Computed values

Task: estimate the r²SCANh result for chalcopyrite silver indium diselenide.
Answer: volume of the unit cell 447.5 Å³ and number of atoms in the cell 16

Q: What does DFT (LDA) give for Cu3 Ni1 [I4/mmm, tetragonal]?
A: The volume of the unit cell (Z = 2) is 86.21 Å³.

Task: estimate the DFT (PBEsol) result for NbRuCo2 [P4/mmm].
Answer: volume of the unit cell (4 atoms) 50.02 Å³

Q: What does DFT (r2SCAN) give for Zr8Ni9Si7 [Cm]?
A: The volume of the unit cell is 709.4 Å³, the number of atoms in the cell is 48 and the volume per atom is 14.78 Å³.

Q: What does DFT (r2SCAN) give for CaPt5P [P4/mmm]?
A: The volume of the unit cell (Z = 1) is 112.7 Å³.

Q: What does MACE-MPA-0 (machine-learned potential) give for Ho1 Os2 Sn2 [I4/mmm, tetragonal]?
A: The volume of the unit cell (10 atoms) is 216.2 Å³ and the volume per atom is 21.62 Å³.

Task: estimate the r²SCAN+D3(BJ) result for ordered HfTe1.25S0.75 [Cm, monoclinic].
Answer: volume of the unit cell (24 atoms) 676.5 Å³

Task: estimate the DFT (PBE) result for Cs2 Ni1 O2 [I4/mmm, tetragonal].
Answer: volume of the unit cell 274.9 Å³ and number of formula units Z 2

Q: What does DFT (r2SCAN) give for CaAl2SiC3 [P63mc]?
A: The volume of the unit cell is 168.7 Å³ and the number of formula units Z is 2.

Q: What does rVV10 give for Nb2 S1 Se5 Sn1 [P3m1, trigonal]?
A: The volume of the unit cell is 213.4 Å³, the number of formula units Z is 1 and the volume per atom is 23.71 Å³.

Task: estimate the r²SCAN+rVV10 result for Ge1 Pt1 Zr1 [Pnma, orthorhombic].
Answer: volume of the unit cell (Z = 4) 203.6 Å³

Task: estimate the SCAN result for HgMgSeTe [Pmm2].
Answer: volume of the unit cell 122.3 Å³ and number of atoms in the cell 4